Simulation summary

crystal  symmetry  system  theory  remark  result  expt.
Fe(SO₄)F  C2/c, #15  -  r2SCAN+U and HSE06  -  ε_∞ 3.14; lattice contribution to the static dielectric constant 6.33; refractive index 1.77; birefringence magnitude 0.096; R (below E_g) 0.078; electronic contribution to the polarizability 8.25 Å³ per formula unit  -
Nb4BeC2  C2/m  (101) surface  DFT (r2SCAN)  on (101), with the saddle 0.52 eV below the gas  energy barrier for dissociating gaseous NH₃ on the surface (r²SCAN) 0.00 eV  -
Ga₂UBr₆  P2₁/c, #14  -  r2SCAN+U  -  effective electron mass in the a direction 18 m₀; m_e* along b 37 m₀  -
LiCe(BH₄)₃Cl  I4̄3m, #217  -  DFT (r2SCAN)  -  theoretical lowest direct bandgap 0.99 eV  -
Ti2AsN  R3m  -  DFT (r2SCAN)  -  mean atoms-in-molecules (AIM) basin volume for Ti 9.3 Å^3; mean atoms-in-molecules (AIM) basin volume for As 20.6 Å^3; mean atoms-in-molecules (AIM) basin volume for N 12.1 Å^3  -
TaNb₂B₄  Immm, #71  (011) face, top layer Nb, then B and, on the other side, top layer Ta, then Nb  DFT (r2SCAN)  -  mean surface energy γ 3.84 J m⁻²; mean direction-averaged surface stress (tensile positive) 3.6 N/m  -
RbH  Pm3̄m, #221  -  DFT (r2SCAN)  -  energy above the convex hull 36 meV/atom; cohesive energy (E_coh) 1.76 eV atom⁻¹; density 3.16 g/cm^3  RbH (Fm-3m): cohesive energy = 1.82 eV per atom; RbH (cubic, Fm-3m): density = 2.6 g/cm³ (298 K)
C₆H₅NO₇PbS  P1̄, #2  mobile holes (h⁺)  r2SCAN with spin–orbit coupling  -  Seebeck coefficient at 900 K and a carrier concentration of 1e+18 cm⁻³ 722 μV/K; Seebeck coefficient at 900 K and a carrier concentration of 1e+19 cm⁻³ 524 μV/K; Seebeck coefficient at 900 K and a carrier concentration of 1e+20 cm⁻³ 325 μV/K; Seebeck coefficient at 900 K and a carrier concentration of 1e+21 cm⁻³ 122 μV/K  -
Ni₂ZrGe₂  I4/mmm, #139  -  optB88-vdW  -  theoretical band gap 0.00 eV  -
BaAg4Sn  F-43m  -  DFT (r2SCAN)  -  DOS at E_F 0.031 per eV per atom  -
Zr₅Ge₃ (101̄0) contact on MgGeP₂ (001)  -  -  r2SCAN+rVV10 with HSE06 band edges  this method failed a lab check: a barrier's change between two metals on one substrate  electron Schottky barrier 0.80 eV; hole Schottky barrier 1.29 eV  -
a-Co₆₅Cr₂₃Hf₁₂  -  -  DFT (r2SCAN)  a learned potential made the glass  specific heat capacity in the harmonic approximation at 100 K 0.204 J/g·K; specific heat capacity in the harmonic approximation at 150 K 0.266 J/g·K; specific heat capacity in the harmonic approximation at 200 K 0.297 J/g·K; specific heat capacity in the harmonic approximation at 250 K 0.313 J/g·K; specific heat capacity in the harmonic approximation at 300 K 0.323 J/g·K; specific heat capacity in the harmonic approximation at 400 K 0.333 J/g·K  -
LaYW₂C₃  Cm, #8  -  DFT (r2SCAN)  -  DOS at the Fermi level (SOC included) 0.25 per eV per atom; cohesive energy including spin-orbit coupling 6.86 eV atom⁻¹  -
P63/mmc Cr2AlC(10-10) on R3m BaTiO3(11-20)  -  -  r2SCAN+rVV10 with HSE06 band edges  this method failed a lab check: a barrier's change between two metals on one substrate  electron Schottky barrier 0.225 eV; hole Schottky barrier 3.44 eV  -
Zn2GeTe4  I-42m  -  r2SCAN shifted to the HSE06 gap with spin–orbit coupling  -  refractive index extrapolated to infinite wavelength 3.06; ε_∞ 9.37; real refractive index (589 nm) 3.48; double refraction at long wavelengths 0.012; birefringence at 589 nm 0.005; optical absorption edge at 1 μm⁻¹ (direct transitions only) 1.41 eV  -
TiIrGa₅  P4/mmm, #123  substitutional Sn impurity at the Ga site (SnGa) (11-fold site), 1 in 20  DFT (r2SCAN)  -  mean dopant–neighbour distance over the 11 closest atoms 2.954 angstrom; volume change per atom 3.586 %  -
BaAgScS₃  Cmcm, #63  -  DFT (r2SCAN)  -  ⟨q_Bader⟩(Ag) 0.25 e; ⟨q_Bader⟩(Ba) 1.49 e; ⟨q_Bader⟩(Sc) 1.88 e; ⟨q_Bader⟩(S) -1.21 e  -
La3Pd4Au2  C2/m  -  DFT (r2SCAN)  -  average volume per atom 23.0 Å^3/atom  -
Cu3PS4  Pmn21  at 300 K  DFT (r2SCAN)  -  lattice thermal conductivity 4.7 W m⁻¹ K⁻¹; isotopically pure lattice thermal conductivity 4.7 W m⁻¹ K⁻¹; lattice thermal conductivity κ_L for 100 nm grains 2.1 W m⁻¹ K⁻¹; phonon thermal diffusivity D_ph 2.2 mm²/s; C_V per unit volume 2.14 MJ/(m³ K); heat-capacity-weighted anharmonic linewidth-to-frequency ratio in percent 3.1  -
RbKTl₂Br₄  P2/m, #10  -  r2SCAN+rVV10  -  thallium 6p occupation number per atom 0.8; bromine 4p occupation number per atom 5.6; DOS-weighted average of E − E_VBM over occupied Br 4p states -1.33 eV  -
SrRh4Bi12  Im-3  -  r2SCAN+rVV10  -  intensity reflection coefficient at 450 nm 59 %; intensity reflection coefficient at 550 nm 61 %; intensity reflection coefficient at 633 nm 62 %; intensity reflection coefficient at 650 nm 61 %  -
CaRhAl₄  Pmma, #51  -  DFT (r2SCAN)  -  formation enthalpy -0.64 eV atom⁻¹  -
Hf5Ru4Ir  P4/mmm  -  DFT (r2SCAN)  -  bare conduction-electron plasma energy E_p 4.03 eV; smallest principal Drude plasma energy ħω_p 3.45 eV; lowest-energy plasmon 15.63 eV; opaque-surface solar absorptance α_sol 47 %; light transmittance τ_v of a 10 nm layer 26 %; width of the hyperbolic region 0.00 eV  -
BaPd₂Al₉  P6/mmm, #191  -  DFT (r2SCAN)  -  width of the hyperbolic region 0.00 eV; interband ε_2 averaged over 800–2500 nm 31  -
C₈H₁₂Br₂O₄  P2₁/c, #14  Br-site vacancy (VBr)  DD-RSH-CAM  -  (+1/0) level relative to the valence band maximum 3.52 eV; (+1/0) level's depth below the conduction band minimum 4.72 eV; (0/−1) level relative to the valence band maximum 6.17 eV; (0/−1) level's depth below the conduction band minimum 2.08 eV  -
Pt₅SSe₈Te  P3m1, #156  -  r2SCAN+D3(BJ)  -  unit cell dimension a 3.745 angstrom; c-axis lattice parameter 26.00 angstrom; density 9.292 g/cm^3; average nearest-neighbor distance ⟨d_NN⟩ 2.517 angstrom  -
BaRe₂O₈  P3̄m1, #164  -  hybrid DFT (HSE06)  -  theoretical lowest direct bandgap 5.48 eV; theoretical SOC-corrected band gap 5.45 eV; theoretical direct gap E_g,dir with spin-orbit coupling included 5.46 eV  -
PrMnGeO₅  P1̄, #2  -  r2SCAN+U  -  G 59.5 GPa; E-modulus 155 GPa; Poisson coefficient 0.30; density 5.76 g/cm^3; bulk modulus −V(∂P/∂V) 129 GPa; universal anisotropy index (5G_V/G_R + K_V/K_R − 6) 0.46  -
FeNbTe₂  Pmna, #53  double counting: fixed, kelvin: 600  PBEsol+DMFT at 600 K with a fixed double counting  -  proportion of states on the magnetic ions at the poorer edge of the DMFT band gap, defined as 0 if the gap is absent or set by a broad band 0.00 %  -
Ba₅SrO₆  C2/m, #12  Sr interstitial (Srᵢ), in the growth that favours it most  r2SCAN with HSE06 band edges  further charges may be stable  formation energy in the 0 charge state with the Fermi level at the valence band maximum 4.88 eV  -
Cr₃Se₃S  Cm, #8  at 300 K  DFT (r2SCAN)  metallic, and in good metals electrons carry most of the heat; the lattice part leaves out scattering by electrons, so may be too high  κ_L,a 3.9 W m⁻¹ K⁻¹; lattice thermal conductivity κ_l in the b direction 6.7 W m⁻¹ K⁻¹; lattice thermal conductivity along [001] 4.1 W m⁻¹ K⁻¹  -
Y₂MnIr₃  P6₃/mmc, #194  -  DFT (r2SCAN)  -  single-crystal elastic constant C11 287 GPa; single-crystal elastic constant C12 114 GPa; single-crystal elastic constant C13 107 GPa; single-crystal elastic constant C33 283 GPa; single-crystal elastic constant C44 37.5 GPa  -